First-principles data

We ran HSE on ZnSnP14 (space group Pnma) and found that its electrical conductivity per relaxation time σ/τ of the undoped material at 900 K is 0.00013 ×10¹⁸ per Ω m s.